First-principles data

tetragonal Sr2PdH6 (#139); DFT (r2SCAN); absorption cross section per particle volume (C_abs/V) for a small sphere immersed in water, 400 to 700 nm 42 μm²/μm³; absorption cross section per particle volume (C_abs/V) for a small sphere immersed in water, 700 to 1350 nm 4.6 μm²/μm³
monoclinic Pd2In (#12); DFT (r2SCAN); absorption cross section per particle volume (C_abs/V) for a small sphere immersed in water, 400 to 700 nm 22 μm²/μm³; absorption cross section per particle volume (C_abs/V) for a small sphere immersed in water, 700 to 1350 nm 4.9 μm²/μm³
tetragonal KPt4Ge4 (#97); DFT (r2SCAN); absorption cross section per particle volume (C_abs/V) for a small sphere immersed in water, 400 to 700 nm 11 μm²/μm³; absorption cross section per particle volume (C_abs/V) for a small sphere immersed in water, 700 to 1350 nm 4.2 μm²/μm³
trigonal ScMgCu2Ga2 (#164); DFT (r2SCAN); absorption cross section per particle volume (C_abs/V) for a small sphere immersed in water, 400 to 700 nm 17 μm²/μm³; absorption cross section per particle volume (C_abs/V) for a small sphere immersed in water, 700 to 1350 nm 7.4 μm²/μm³